Ba2AlPaS6 in #225 by r2SCAN+rVV10 shifted to the HSE06 gap => α_direct at λ = 589 nm 0.00 per μm, ideal solar cell efficiency for a 0.5 μm thick absorber with direct absorption only 4.5 %
CsCl-type TlBr by r2SCAN shifted to the HSE06 gap+SOC => α_direct at λ = 589 nm 0.00 per μm, ideal solar cell efficiency for a 0.5 μm thick absorber with direct absorption only 11.6 %
full-Heusler Fe2TiSi by r2SCAN shifted to the HSE06 gap => α_direct at λ = 589 nm 1.2 per μm, ideal solar cell efficiency for a 0.5 μm thick absorber with direct absorption only 18.4 %